* TlNpWO6 (space group Cm): r2SCAN+U 5f orbital population per Np atom (occupied states) 3.6, neptunium 5f band centre (filled states only, valence band top at zero) -1.74 eV, 5d orbital population per W atom (occupied states) 2.9, tungsten 5d band centre (filled states only, valence band top at zero) -5.22 eV, 2p orbital population per O atom (occupied states) 4.7, oxygen 2p band centre (filled states only, valence band top at zero) -3.31 eV
* PbSe3 (space group P-421m), (100) surface: r2SCAN+rVV10 (remark: perhaps lowered by a distortion) surface energy σ 0.38 J m⁻²
* GaAlNP (space group Pmc21), at 3 GPa: HSE06 hybrid DFT calculated direct gap Eg,dir 1.269 eV
* LiErHg2 (space group Fm-3m), (110) surface: r2SCAN meta-GGA surface energy σ 0.92 J m⁻²
* Al2B3P4Sb (space group R3m): SevenNet-l3i5 (machine-learned potential) cell volume per atom 16.0 A^3/atom
* NH4SmHP3O10 (space group P-1): r2SCAN+rVV10 (remark: 4f levels left out) ∂Eg/∂p 72.5 meV/GPa, calculated band gap volume deformation potential -3.17 eV, bulk modulus −V(∂P/∂V) 43.7 GPa
* ScGeNbO6 (space group P21/c): r2SCAN meta-GGA total magnetic moment per atom 0.00 Bohr magnetons per atom
* NaCl-type InAs: optB88-vdW (remark: doubtful) density of states within about 0.4 eV of the Fermi energy 0.456 states/eV per atom